| Compound | Symmetry | Functional | Result |
|---|---|---|---|
| SSe₂ | P1 | r2SCAN+D3(BJ) | conventional cell volume 177.0 Å³; number of atoms in the cell 6 |
| Mo₃Si₄Ti₃ | Amm2 | PBE | conventional cell volume (20 atoms) 296.0 Å³; volume per atom 14.80 Å³ |